## Ge1 Y2 (Cmcm)
a learned potential, harmonic, at constant volume, without any electrons' part, on a structure that the potential relaxed and DFT didn't results
constant-volume heat capacity CV at 298 K (MLIP, harmonic approximation): 72.0 J/(mol K)

## As1 Mg1 P1 Sn1 (I212121)
a learned potential, harmonic, at constant volume, on a structure that the potential relaxed and DFT didn't results
constant-volume heat capacity CV at 298 K (MLIP, harmonic approximation): 90.4 J/(mol K)

## TiSiO4 (titanium orthosilicate) (Cmcm)
a learned potential, harmonic, at constant volume, without any electrons' part, on a structure that the potential relaxed and DFT didn't results
constant-volume heat capacity CV at 298 K (MLIP, harmonic approximation): 97.2 J/(mol K)

## Ba1 F8 O2 V2 (P-1)
a learned potential, harmonic, at constant volume, without any electrons' part, on a structure that the potential relaxed and DFT didn't results
constant-volume heat capacity CV at 298 K (MLIP, harmonic approximation): 259 J/(mol K)

## F5 In1 Pd1 (C2221)
PET-OMat, harmonic, at constant volume, on a structure that the potential relaxed and DFT didn't results
constant-volume heat capacity CV at 298 K (MLIP, harmonic approximation): 154.7 J/(mol K)

## F3 O3 Pb1 Re1 (R3)
a learned potential, harmonic, at constant volume, on a structure that the potential relaxed and DFT didn't results
constant-volume heat capacity CV at 298 K (MLIP, harmonic approximation): 157.6 J/(mol K)

## Ba1 Ni1 O6 Sr1 W1 (F-43m)
a learned potential, harmonic, at constant volume, on a structure that the potential relaxed and DFT didn't results
constant-volume heat capacity CV at 298 K (MLIP, harmonic approximation): 199 J/(mol K)

## In5Te6 (C2/m)
a learned potential, harmonic, at constant volume, without any electrons' part, on a structure that the potential relaxed and DFT didn't results
constant-volume heat capacity CV at 298 K (MLIP, harmonic approximation): 270 J/(mol K)

## O4 Ru1 Tl1 (P21/c)
PET-OMat, harmonic, at constant volume, on a structure that the potential relaxed and DFT didn't results
constant-volume heat capacity CV at 298 K (MLIP, harmonic approximation): 120.6 J/(mol K)

## TeO2 (P21/c)
a learned potential, harmonic, at constant volume, without any electrons' part, on a structure that the potential relaxed and DFT didn't results
constant-volume heat capacity CV at 298 K (MLIP, harmonic approximation): 56.7 J/(mol K)
expt.: TeO2 (P41212): heat capacity = 15.89 cal/(mol K) (298 K)

## N4 Ta1 Tb1 Ti1 (Pnma)
PET-OMat, harmonic, at constant volume, on a structure that the potential relaxed and DFT didn't results
constant-volume heat capacity CV at 298 K (MLIP, harmonic approximation): 132.3 J/(mol K)

## Mo1 O5 Si1 (P4/n)
PET-MAD, harmonic, at constant volume, on a structure that the potential relaxed and DFT didn't results
constant-volume heat capacity CV at 298 K (MLIP, harmonic approximation): 118.3 J/(mol K)

## La2 O12 Sb1 Ta2 Y1 (C2/c)
a learned potential, harmonic, at constant volume, on a structure that the potential relaxed and DFT didn't results
constant-volume heat capacity CV at 298 K (MLIP, harmonic approximation): 342 J/(mol K)

## Cu1 Sn1 W2 (P3)
PET-MAD, harmonic, at constant volume, on a structure that the potential relaxed and DFT didn't results
constant-volume heat capacity CV at 298 K (MLIP, harmonic approximation): 95.6 J/(mol K)

## Cu2Co3O4 (Pca21)
PET-OMat, harmonic, at constant volume, on a structure that the potential relaxed and DFT didn't results
constant-volume heat capacity CV at 298 K (MLIP, harmonic approximation): 187.2 J/(mol K)

## LiAlTe2 (I-42d)
a learned potential, harmonic, at constant volume, on a structure that the potential relaxed and DFT didn't results
constant-volume heat capacity CV at 298 K (MLIP, harmonic approximation): 90.0 J/(mol K)

## Ba1 Ga1 O6 Sb1 Sr1 (F-43m)
a learned potential, harmonic, at constant volume, without any electrons' part, on a structure that the potential relaxed and DFT didn't results
constant-volume heat capacity CV at 298 K (MLIP, harmonic approximation): 200 J/(mol K)

## C2 Ga1 V3 (P63/mmc)
a learned potential, harmonic, at constant volume, without any electrons' part, on a structure that the potential relaxed and DFT didn't results
constant-volume heat capacity CV at 298 K (MLIP, harmonic approximation): 111.0 J/(mol K)

## Se2 Si1 Sr4 (I-42d)
PET-MAD, harmonic, at constant volume, on a structure that the potential relaxed and DFT didn't results
constant-volume heat capacity CV at 298 K (MLIP, harmonic approximation): 168.7 J/(mol K)

## Mo2N (I41/amd)
a learned potential, harmonic, at constant volume, without any electrons' part, on a structure that the potential relaxed and DFT didn't results
constant-volume heat capacity CV at 298 K (MLIP, harmonic approximation): 60.3 J/(mol K)
expt.: Mo2N (phase not stated): heat capacity = 60.3 J/(mol K) (294 K, approximate)

## Ga2 Sn3 Sr1 (Pmc21)
PET-MAD, harmonic, at constant volume, on a structure that the potential relaxed and DFT didn't results
constant-volume heat capacity CV at 298 K (MLIP, harmonic approximation): 144.6 J/(mol K)

## Cu2 V1 Zn1 (P4/mmm)
PET-OMat, harmonic, at constant volume, on a structure that the potential relaxed and DFT didn't results
constant-volume heat capacity CV at 298 K (MLIP, harmonic approximation): 94.0 J/(mol K)

## Ag1 P3 Ru2 (Pm)
PET-MAD, harmonic, at constant volume, on a structure that the potential relaxed and DFT didn't results
constant-volume heat capacity CV at 298 K (MLIP, harmonic approximation): 132.0 J/(mol K)

## Hf1 Ti3 (P6/mmm)
a learned potential, harmonic, at constant volume, on a structure that the potential relaxed and DFT didn't results
constant-volume heat capacity CV at 298 K (MLIP, harmonic approximation): 93.6 J/(mol K)

## Ge1 Rh4 Sb3 (Pm)
a learned potential, harmonic, at constant volume, without any electrons' part, on a structure that the potential relaxed and DFT didn't results
constant-volume heat capacity CV at 298 K (MLIP, harmonic approximation): 188.8 J/(mol K)

## Au1 Ru3 Sc1 (P21/c)
PET-MAD, harmonic, at constant volume, on a structure that the potential relaxed and DFT didn't results
constant-volume heat capacity CV at 298 K (MLIP, harmonic approximation): 117.5 J/(mol K)

## C6 Na1 S2 Sr2 (P3m1)
a learned potential, harmonic, at constant volume, on a structure that the potential relaxed and DFT didn't results
constant-volume heat capacity CV at 298 K (MLIP, harmonic approximation): 173 J/(mol K)

## As1 Cu1 In1 O5 (Pnma)
PET-OMat, harmonic, at constant volume, on a structure that the potential relaxed and DFT didn't results
constant-volume heat capacity CV at 298 K (MLIP, harmonic approximation): 154.4 J/(mol K)

## Hf1 K1 O6 Sr1 W1 (F-43m)
a learned potential, harmonic, at constant volume, without any electrons' part, on a structure that the potential relaxed and DFT didn't results
constant-volume heat capacity CV at 298 K (MLIP, harmonic approximation): 201 J/(mol K)

## Ni4 P3 Ti2 (P-62m)
PET-MAD, harmonic, at constant volume, on a structure that the potential relaxed and DFT didn't results
constant-volume heat capacity CV at 298 K (MLIP, harmonic approximation): 198.0 J/(mol K)

## Si2(CN2)N2 (Cc)
a learned potential, harmonic, at constant volume, without any electrons' part, on a structure that the potential relaxed and DFT didn't results
constant-volume heat capacity CV at 298 K (MLIP, harmonic approximation): 95.9 J/(mol K)

## Ca3HfO5 (P21/c)
PET-MAD, harmonic, at constant volume, on a structure that the potential relaxed and DFT didn't results
constant-volume heat capacity CV at 298 K (MLIP, harmonic approximation): 181.8 J/(mol K)